First-principles data

With r²SCAN, we obtain for tetragonal SmVO$_4$ (space group I4$_1$/amd) an electron effective mass of 1.20 m_e. Calculations on B4PN3 (space group Imm2) with GFN1-xTB (tight binding) yield a hole mass (harmonic mean over directions) of 1.194 m_e and a highest zone-centre vibration of the computed cell of 1217 cm⁻¹. Calculations on a neutral Sr vacancy in Sr-åkermanite (Sr2MgSi2O7) (space group P-421m) (Sr-rich) with r²SCAN yield a change of net moment of 0.0 μB. Calculations on CsPu$_2$Cl$_5$ (space group Immm) with r²SCAN+rVV10 yield an electron effective mass of 0.79 m_e. Calculations on K4MnMo4O15 (space group P-3) with r²SCAN+U yield a bulk modulus of 41 GPa. Calculations on Cu5Cr2O10 (space group P-1) with r²SCAN+U yield a magnetic moment of 0.0 μB/atom. Calculations on Mo$_2$FeB$_2$ (space group Immm) with r²SCAN yield a mean Bader charge (Mo) of 0.77 e, a mean Bader charge (Fe) of 0.07 e and a mean Bader charge (B) of -0.81 e. Calculations on Hf$_4$CuC$_2$S (space group P$\bar{6}$m2) with r²SCAN yield a magnetisation of 0.064 T and a spin polarisation at Fermi level of 2 %. With r²SCAN+rVV10, we obtain for RaNiSe$_3$ (space group P6$_3$/mmc) a volume of 25 Å³/atom. With r²SCAN+rVV10 with HSE06 band edges, we obtain for Sr vacancy in Ra2SrSe3 (space group P-3m1) (in the growth that favours it most) a formation energy with Fermi level in mid gap of 1.54 eV. With r²SCAN, we obtain for BaSi$_6$N$_8$ (space group Imm2) (remark: signs depend on the cell's orientation) a piezoelectric strain coefficient (d15) of -1.4 pC/N, a piezoelectric strain coefficient (d24) of 4.0 pC/N, a piezoelectric strain coefficient (d31) of -2.3 pC/N, a piezoelectric strain coefficient (d32) of 1.6 pC/N and a piezoelectric strain coefficient (d33) of -1.4 pC/N. Calculations on Hf2Co3Si4 (space group Pbcn) with r²SCAN yield a density of 9.17 g/cm³, an energy above competing phases of -1 meV/atom, a cohesive energy of 5.76 eV/atom and a states at Fermi level of 0.50 per eV per atom.